{"compound": "MgGe₂As₂S₂", "space_group": "No. 164", "method": "r2SCAN+rVV10", "unit cell volume (Z = 1) [Å³]": 156.7, "volume per atom [Å³]": 22.39}
{"compound": "CdGeP₂", "space_group": "No. 115", "method": "PET-OMat-S (machine-learned potential)", "cell volume [Å³]": 93.08, "number of formula units Z": 1, "volume per atom [Å³]": 23.27}
{"compound": "PbF₃", "space_group": "No. 148", "method": "r2SCAN+rVV10", "volume of the conventional unit cell (hexagonal axes) [Å³]": 406.6, "number of atoms in the cell": 24}
{"compound": "Sn₄SiGe₃", "space_group": "No. 8", "method": "DFT (PBEsol)", "cell volume [Å³]": 449.8, "number of formula units Z": 2}
{"compound": "LiCaTiTaO₆", "space_group": "No. 146", "method": "r2SCAN meta-GGA", "unit-cell volume (hexagonal axes) [Å³]": 337.2, "number of formula units Z": 3}
{"compound": "Mg₂AuGa₃", "space_group": "No. 25", "method": "r2SCAN meta-GGA", "unit cell volume [Å³]": 109.6, "number of atoms in the cell": 6, "volume per atom [Å³]": 18.26}
{"compound": "C₁₄H₁₈Br₂N₂O₂", "space_group": "No. 14", "method": "r2SCAN+rVV10", "unit cell volume [Å³]": 766.8, "number of atoms in the cell": 76, "volume per atom [Å³]": 10.09}
{"compound": "RuCo4Al5", "space_group": "P4/mmm", "method": "PET-OMat-S (machine-learned potential)", "unit cell volume (Z = 1) [Å³]": 120.3}
{"compound": "Ba₃SrMo₄O₁₆", "space_group": "No. 81", "method": "r2SCAN+U", "conventional cell volume (24 atoms) [Å³]": 389.5, "volume per atom [Å³]": 16.23}
{"compound": "La₂CoTiO₆", "space_group": "No. 225", "method": "DFT (PBEsol)", "cell volume (40 atoms) [Å³]": 454.7, "volume per atom [Å³]": 11.37}
{"compound": "LiZrGe", "space_group": "No. 189", "method": "r2SCAN meta-GGA", "unit cell volume (Z = 3) [Å³]": 155.8}
{"compound": "RhZn₂Ga", "space_group": "No. 194", "method": "r2SCAN+SOC", "volume of the unit cell (Z = 2) [Å³]": 120.9}
{"compound": "BiGaO3", "space_group": "Pcca", "method": "DFT (PBEsol)", "volume of the unit cell [Å³]": 276.4, "number of formula units Z": 4, "volume per atom [Å³]": 13.82}
{"compound": "KBiHf₂O₆", "space_group": "No. 38", "method": "PET-OMat-S (machine-learned potential)", "conventional cell volume [Å³]": 287.7, "number of formula units Z": 2, "volume per atom [Å³]": 14.38}
{"compound": "Sm₆Zn₂CuAl₃", "space_group": "No. 65", "method": "PET-OMat-S (machine-learned potential)", "unit-cell volume [Å³]": 581.0, "number of atoms in the cell": 24}
{"compound": "Ba₂AgAuO₄", "space_group": "No. 123", "method": "GAM", "cell volume (Z = 1) [Å³]": 160.9}